Calculated properties

When Sn2Sb2Te5 in P-3m1 (start: HSE06) is calculated with G₀W₀@HSE06 with spin-orbit coupling, the energy margin of the topological classification (G0W0) is 0.53 eV, the E_inv (G0W0, negative for inverted bands) is -1.10 eV and the lasting inversion energy from one-shot GW is -0.53 eV.